Task: estimate the PET-OMAD-S (machine-learned potential) result for In4BSb5 in Imm2.
Answer: unit cell volume (20 atoms) 609.8 Å³ and volume per atom 30.49 Å³

Task: estimate the r2SCAN+rVV10 result for K2CuSbCl6 in P1.
Answer: unit cell volume 277.9 Å³, number of formula units Z 1 and volume per atom 27.79 Å³

Q: What does PBEsol give for Nb3WO8 in P2/m?
A: The unit cell volume is 137.8 Å³, the number of atoms in the cell is 12 and the volume per atom is 11.48 Å³.

Task: estimate the PBEsol result for ZrMoN2 in P-3m1.
Answer: unit cell volume 43.35 Å³, number of atoms in the cell 4 and volume per atom 10.84 Å³

Task: estimate the SevenNet-0 (machine-learned potential) result for Sc2VAsO8 in Amm2.
Answer: unit cell volume (24 atoms) 322.6 Å³

Task: estimate the PET-OMat-S (machine-learned potential) result for CdAuSb in P4/nmm.
Answer: unit cell volume 160.1 Å³ and number of atoms in the cell 6

Q: What does WC give for Sr2AuSb in Fm-3m?
A: The unit cell volume (16 atoms) is 470.0 Å³.

Q: What does HSEsol give for KBiO3 in R-3?
A: The unit cell volume (hexagonal axes, Z = 6) is 495.9 Å³ and the volume per atom is 16.53 Å³.

Q: What does r2SCAN give for ZrPdZnAl in F-43m?
A: The unit cell volume is 262.2 Å³, the number of formula units Z is 4 and the volume per atom is 16.39 Å³.

Q: What does PBEsol give for Pt8Zr in I4/mmm?
A: The unit cell volume is 277.8 Å³ and the number of atoms in the cell is 18.

Q: What does PET-OMAD-S (machine-learned potential) give for Sc2SiSe in R-3m?
A: The unit cell volume (hexagonal axes) is 237.6 Å³, the number of atoms in the cell is 12 and the volume per atom is 19.80 Å³.

Task: estimate the PET-OMat-S (machine-learned potential) result for TiCuGa2 in C2/m.
Answer: unit cell volume (Z = 2) 117.2 Å³ and volume per atom 14.65 Å³

Q: What does PBEsol give for MgCd4Hg3Te8 in P3m1?
A: The unit cell volume (16 atoms) is 547.4 Å³.

Task: estimate the r2SCAN result for Hf9S17 in P3m1.
Answer: unit cell volume 629.7 Å³ and number of formula units Z 1

Q: What does PBEsol give for ordered InP0.4As0.6 in R3m?
A: The unit cell volume (hexagonal axes) is 812.9 Å³ and the number of atoms in the cell is 30.

Task: estimate the r2SCAN result for Mg2TaO4 in Cm.
Answer: unit cell volume (Z = 16) 1263 Å³ and volume per atom 11.28 Å³

Task: estimate the r2SCAN+D3(BJ)-ATM result for RbLiZnO2 in I-4m2.
Answer: unit cell volume (10 atoms) 137.8 Å³

Q: What does PET-MAD-S 1.6 (machine-learned potential) give for In6Ga2As7N in Pm?
A: The unit cell volume (16 atoms) is 401.5 Å³.

Task: estimate the r2SCAN result for ThMnNi4 in Cccm.
Answer: unit cell volume (Z = 4) 347.3 Å³

Task: estimate the PBE result for ordered HfSi0.5Ge0.5 in Pmmm.
Answer: unit cell volume (4 atoms) 73.79 Å³

Task: estimate the r2SCAN+U result for Na5Co3F12 in P-62m.
Answer: unit cell volume (20 atoms) 238.0 Å³

Q: What does BEEF-vdW give for HfPt2Pb in P4/mmm?
A: The unit cell volume (Z = 1) is 79.32 Å³.

Q: What does r2SCAN+D3(BJ) give for NaBiSSe in R3m?
A: The unit cell volume (hexagonal axes) is 297.4 Å³ and the number of formula units Z is 3.

Task: estimate the MS0 result for BaCaCdPAs in Cmc21.
Answer: unit cell volume (20 atoms) 557.2 Å³ and volume per atom 27.86 Å³